First-principles data

B6Sr in Pm-3m, No. 221
functional: r²SCAN+rVV10
remark: doubtful: it includes the strain energy of another functional's geometry
E_f: -0.53 eV atom⁻¹
experiment: formation enthalpy = -50.4 kcal/mol (298 K)

HgAl2Te2Cl4 in P21
functional: r²SCAN+D4
atomic volume: 29.9 Å³/atom

K4LiO10Ta3 in P6_3mc, No. 186
functional: DFT (r2SCAN)
crystal density: 4.99 g/cm^3
energy relative to competing phases: 69 meV/atom
cohesive energy of the solid: 5.87 eV atom⁻¹

defect chalcopyrite Ga2HgS4 in I-4, No. 82
functional: DFT (r2SCAN)
magnetic moment per atom: 0.00 μB per atom

AgCdP2Y in P3m1, No. 156
functional: r²SCAN, of the electrons alone, at long wavelengths
birefringence Δn: 0.072
refractive index n: 3.700

La3TaSb2As3 in P63/mcm
functional: DFT (r2SCAN)
atomic volume: 26.0 Å³/atom

AlBaHSi in P3m1, No. 156
functional: PET-OMAD-S (machine-learned potential)
bulk elastic modulus: 49 GPa

Hg3Li2 in P4/mbm, No. 127
functional: DFT (PBEsol)
crystal density: 10.82 g/cm^3
electronic density of states at the Fermi level N(E_F): 0.27 per eV per atom

FeCoPt2Pd2Ni2 in Pmmm, 1 + 1 superlattice
functional: DFT (PBE)
atomic volume: 13.5 Å³/atom

Cd2HgTe3 in I-4m2, No. 119, neutral missing tellurium atom (next to 2 Cd and 2 Hg), cell size N_atoms = 30
functional: HSE06@PBE
calculated largest energy gap near the Fermi level: 1.412 eV
calculated ε(lowest unoccupied) − ε(highest occupied): 1.412 eV

BeCuS2 in P-4m2, No. 115
functional: DFT (PBEsol)
minimum optical phonon frequency ω_min at the Γ point (imaginary modes negative): 152.4 cm^-1

Tl3NiF5 in P4/mmm
functional: r²SCAN+U
calculated direct gap E_g^dir: 3.10 eV